Simulation summary

r2SCAN meta-GGA predicts that Al2BeSiN4 (space group Pc, No. 7) (temperature: 300) has a lattice thermal conductivity along the c axis at 300 K (BTE, r2SCAN) of 122.72 W/m·K and an increase in κ_L from natural abundance to isotopically pure at 300 K in r2SCAN of 0.76 %.
HISS gives a neutral Mo-on-Hf antisite in HfTiMoCo (space group F-43m) (32-atom cell) (remark: doubtful) a DOS within ~0.4 eV of E_F of 0.355 states/eV per atom.
r2SCAN+U gives Ba3Mn2RuO9 (space group R3m) (remark: has imaginary modes) a most imaginary phonon frequency of -362 cm^-1, a phonon cut-off frequency ν_max of 733 cm^-1 and a frequency of the highest longitudinal optical (LO) mode at the Γ point of 733 cm^-1.
r2SCAN with HSE06 band edges gives the Y3Ge5/ZnTe(110) interface (remark: this method failed a lab check: a barrier's change between two contacts on one III–V crystal; this method failed a lab check: a barrier's change between two nitrides or other such compounds on Si or Ge) a Schottky barrier Φ_n of 0.75 eV and a Schottky barrier Φ_p of 1.21 eV.
r2SCAN meta-GGA gives InCu2Pt6 (space group P42/mnm, No. 136) an ε′(633 nm) of -14 and an ε_2 at 633 nm of 24.
r2SCAN meta-GGA predicts that InY2SbO7 (space group Imma, No. 74) has an electron DOS mass m_de of 0.39 m_0, an electron effective density of states (Nc) at 300 K of 6e+18 cm⁻³, an energy separation to the next conduction band of 1.68 eV, a hole effective mass of 1.3 m_0, a m*_DOS,h of 1.6 m_0 and a N_v at 300 K of 5.1e+19 cm⁻³.
PET-OMAD-S (machine-learned potential) gives VMoSi4 (space group C2/m) an incompressibility of 188 GPa.
GW (G0W0 from r2SCAN) predicts that Al3ScN4 (space group Cm, No. 8) has a theoretical E_gap of 5.43 eV.
PBEsol+DMFT predicts that MnAl (manganese aluminum) (space group Pm-3m, No. 221) (+0.5% biaxial strain in the (110) plane) has a highest long-lived on-site d-electron moment in the paramagnetic (PM) phase of 2.467 μB and a largest instantaneous d-shell magnetic moment of 2.904 μB.
DFT (PBEsol) predicts that Mo5Nb (space group Cmmm, No. 65) has an atomic volume of 15.6 Å3/atom.
r2SCAN+rVV10 predicts that hexagonal CdSe(10-10) with a cubic TiC(100) overlayer (remark: this method failed a lab check: work of separation) has a work of separation of 0.663 J m-2.
HSE06+SOC predicts that conduction-band electrons in defect chalcopyrite zinc aluminum selenide has a (PF/τ)_max (300 K) of 7.0 ×10¹⁰ W/(m K² s), a (PF/τ)_max (600 K) of 25 ×10¹⁰ W/(m K² s) and a (PF/τ)_max (900 K) of 50 ×10¹⁰ W/(m K² s).